Simulation summary

| compound | space group | method | unit-cell volume (Z = 4) [Å³] |
|---|---|---|---|
| B2NAs | I-42d | r²SCAN | 149.5 |